First-principles data

PET-OMat-S (machine-learned potential) run on Ta4Nb3V (P4/mmm) finished: unit-cell volume (Z = 1) = 141.5 Å³, volume per atom = 17.69 Å³
r²SCAN run on trigonal intermetallic Ba₂Ca₇ (P3̄1m) finished: unit-cell volume (Z = 1) = 427.4 Å³